## PtPdCo3 (space group Imm2)
PBEsol results
conventional cell volume: 123.9 Å³
number of atoms in the cell: 10
volume per atom: 12.39 Å³

## BaHgGe2O6 (space group C2/c)
r2SCAN results
conventional cell volume: 607.2 Å³
number of atoms in the cell: 40